Computed values

Task: estimate the r2SCAN+rVV10 result for In2AsO4I (space group P-1).
Answer: unit cell volume (32 atoms) 608.3 Å³

Q: What does vdW-DF2 give for Ba2LaTaSe6 (space group R-3)?
A: The unit cell volume (hexagonal axes) is 998.6 Å³ and the number of formula units Z is 3.

Task: estimate the DFT (PBE) result for InGaPBi (space group R3m).
Answer: unit cell volume (hexagonal axes) 356.6 Å³, number of formula units Z 3 and volume per atom 29.72 Å³

Q: What does DFT (r2SCAN) give for barium thorate (BaThO3) (space group Pnma)?
A: The unit cell volume is 344.4 Å³ and the number of formula units Z is 4.

Q: What does DFT (PBEsol) give for LaInOSe2 (space group Aem2)?
A: The unit cell volume (20 atoms) is 448.4 Å³.

Task: estimate the DFT (r2SCAN) result for YAu2ZnGa2 (space group P-3m1).
Answer: unit cell volume 111.8 Å³, number of formula units Z 1 and volume per atom 18.63 Å³

Q: What does DFT (r2SCAN) give for Zr8C4N3 (space group R-3m)?
A: The unit cell volume (hexagonal axes, Z = 3) is 607.0 Å³.

Q: What does r2SCAN+rVV10 give for rutile titania?
A: The unit cell volume is 62.04 Å³ and the number of formula units Z is 2.

Q: What does SevenNet-l3i5 (machine-learned potential) give for SnSi3O8 (space group P3)?
A: The unit cell volume is 215.5 Å³, the number of formula units Z is 1 and the volume per atom is 17.96 Å³.

Q: What does DFT (PBE) give for HZO (HfZrO4) (space group P-4m2)?
A: The unit cell volume (6 atoms) is 68.38 Å³ and the volume per atom is 11.40 Å³.

Q: What does PET-MAD-S 1.6 (machine-learned potential) give for Zn5S3Se2 (space group R3m)?
A: The unit cell volume (hexagonal axes) is 624.6 Å³, the number of atoms in the cell is 30 and the volume per atom is 20.82 Å³.

Q: What does MACE-MPA-0 (machine-learned potential) give for CaZn6O7 (space group Imm2)?
A: The unit cell volume (28 atoms) is 366.5 Å³.